DFT results

[r2SCAN meta-GGA] HfTiO4 in P2_1/c: density = 6.81 g/cm³, cohesive energy = 7.26 eV/atom [observed: HfTiO4 (Pbcn): density = 7.21 g/cm³]
[r2SCAN meta-GGA] GaNbO3 in P2_1/c: density = 5.31 g/cm³, energy above competing phases = 46 meV/atom, cohesive energy = 5.90 eV/atom